Calculated properties

ScSr2AsO6 (space group Fm-3m, No. 225), temperature: 300 by PET-OMAD, anharmonic (SCPH), at 300 K, on a structure that the potential relaxed and DFT didn't -> equilibrium volume at 300 K (SCPH, MLIP) 12.11 Å^3/atom
NiNa2F6 (space group R-3, No. 148), temperature: 300 by PET-OMat, anharmonic (SCPH), at 300 K (on a structure that the potential relaxed and DFT didn't) -> equilibrium volume at 300 K (SCPH, MLIP) 13.68 Å^3/atom